Ti4AlC3 (space group P63/mmc) by r2SCAN+DMFT at 600 K => absorption coefficient at a wavelength of 5000 nm from dynamical mean-field theory 27.3 per μm, band gap in the paramagnetic state (DMFT optics) 0.0 eV, ∫σ_DMFT(ω)dω/∫σ_band(ω)dω for ħω below 0.5 eV 97 %, DMFT reflectance at 5000 nm 84 %, DMFT solar absorptance of a flat surface 48.4 %